compound & symmetry & system & theory & cell volume per atom [Å3/atom] \\
\hline
Ba5Ca4 & I4/mmm & - & r2SCAN & 55.3 \\
Y4PdAu2Zn & R-3m & -2% uniaxial strain along [11-20] & PBEsol & 21.7 \\
Mn2FePt4Ni4 & Immm & - & PBEsol & 12.6 \\
BaCo2GeO6 & P2_1 & - & r2SCAN+U & 16.6 \\